r2SCAN+rVV10 predicts that AsLa₆P₂Te₃ (C2/m) has an elastic tensor component C46 of -10.9 GPa. r2SCAN predicts that TiCr5Ga2 (P-4m2) has an elastic tensor component C11 of 208 GPa, an elastic tensor component C12 of 37.4 GPa, an elastic tensor component C13 of 49.7 GPa, an elastic tensor component C33 of 176 GPa, an elastic tensor component C44 of 74.3 GPa and an elastic tensor component C66 of 75.3 GPa. r2SCAN predicts that Ru₅TaTi₆ (Immm) has an elastic tensor component C11 of 329 GPa, an elastic tensor component C12 of 134 GPa, an elastic tensor component C13 of 172 GPa, an elastic tensor component C22 of 357 GPa, an elastic tensor component C23 of 141 GPa and an elastic tensor component C33 of 323 GPa. r2SCAN predicts that Heusler AlMnPd₂ has an elastic tensor component C11 of 171 GPa, an elastic tensor component C12 of 146 GPa and an elastic tensor component C44 of 83.4 GPa. r2SCAN gives O₉P₃Ru (C2/c) an elastic tensor component C46 of 15.1 GPa. r2SCAN gives Ca₃Ga₃Si₂ (Cmcm) an elastic tensor component C11 of 132 GPa, an elastic tensor component C12 of 29.3 GPa, an elastic tensor component C13 of 33.7 GPa, an elastic tensor component C22 of 92.8 GPa, an elastic tensor component C23 of 28.5 GPa and an elastic tensor component C33 of 86.0 GPa. r2SCAN+rVV10 predicts that MgH₂P₂O₆·4H₂O (P-1) has an elastic tensor component C24 of -6.6 GPa, an elastic tensor component C25 of -0.7 GPa, an elastic tensor component C26 of 2.0 GPa, an elastic tensor component C34 of 9.8 GPa, an elastic tensor component C35 of -12.2 GPa and an elastic tensor component C36 of -1.3 GPa. r2SCAN predicts that BaLa₂O₇Te (P2₁/c) has an elastic tensor component C11 of 124 GPa, an elastic tensor component C12 of 59.0 GPa, an elastic tensor component C13 of 64.0 GPa, an elastic tensor component C22 of 181 GPa, an elastic tensor component C23 of 60.5 GPa and an elastic tensor component C33 of 191 GPa.